We ran r²SCAN+rVV10 on tetragonal LiRbSe (space group P4/nmm, No. 129) and found that its net magnetic moment is 0.00 μB/formula unit.
We ran DFT-PBE on cubic AlLuPt2 (space group Fm-3m, No. 225) and found that its net magnetic moment is 0.00 μB/formula unit.
When Cs2KCuF6 (space group Fm-3m) is calculated with r²SCAN+U, the net magnetic moment is 0.00 μB/formula unit.
We ran HSEsol on orthorhombic AlMn2O4 (space group Imma, No. 74) (remark: another spin order may be lower) and found that its net magnetic moment is 0.51 μB/formula unit.
When rhombohedral thorium nitride fluoride (space group R-3m, No. 166) is calculated with r²SCAN+rVV10, the net magnetic moment is 0.00 μB/formula unit.
We ran r²SCAN+rVV10 on tetragonal As2Ti5 (space group P4/mmm, No. 123) and found that its net magnetic moment is 0.00 μB/formula unit.
We ran DFT (r2SCAN) on tetragonal In4Ir2LaPt (space group P4/mmm, No. 123) and found that its net magnetic moment is 0.00 μB/formula unit.
When monoclinic BrHORb2 (space group P21/m, No. 11) is calculated with r²SCAN+rVV10, the net magnetic moment is 0.00 μB/formula unit.